First-principles data

compound, symmetry, functional, result
CaLi4Sb2, R-3m, optB88-vdW, unit-cell volume (hexagonal axes) 461.5 Å³; number of formula units Z 3; volume per atom 21.98 Å³
TlCrSe2O8, P-3, r²SCAN+rVV10, unit-cell volume 173.5 Å³; number of formula units Z 1
PtCe, Cmcm, SCAN, unit-cell volume (8 atoms) 185.2 Å³
HgZn2MgSTe3, Amm2, PET-MAD-S 1.6 (machine-learned potential), unit-cell volume 463.1 Å³; number of formula units Z 2; volume per atom 28.95 Å³
Ga2Al4P3Bi3, P-4m2, AM05, unit-cell volume (12 atoms) 308.6 Å³; volume per atom 25.72 Å³
Cu5Mo, Cmmm, DFT-r2SCAN, unit-cell volume (Z = 2) 147.2 Å³; volume per atom 12.27 Å³
ReCeRa2O6, Fm-3m, r²SCAN+U, unit-cell volume (40 atoms) 630.0 Å³; volume per atom 15.75 Å³
CaGe4O9, C2, DFT-HSE06, unit-cell volume (28 atoms) 340.2 Å³
NaAgAs2S4, P1, DFT-r2SCAN, unit-cell volume (8 atoms) 174.9 Å³
BiScO4, Cmmm, DFT-r2SCAN, unit-cell volume (Z = 2) 154.6 Å³; volume per atom 12.88 Å³
AgSc2Si2, P4/mbm, DFT-HSE06, unit-cell volume (Z = 2) 178.4 Å³
skutterudite Os4CeP12, -, DFT-r2SCAN, unit-cell volume 528.7 Å³; number of formula units Z 2
Bi3PtNi, P2_1/m, MACE-MPA-0 (machine-learned potential), unit-cell volume (Z = 2) 241.0 Å³; volume per atom 24.10 Å³
NbAlPtO6, P2_12_12, DFT-r2SCAN, unit-cell volume (Z = 8) 740.9 Å³
GaInCdGeN4, I-4, HSEsol, unit-cell volume (16 atoms) 205.7 Å³
Ta2Hf, P6_3/mmc, DFT-r2SCAN, unit-cell volume 236.4 Å³; number of atoms in the cell 12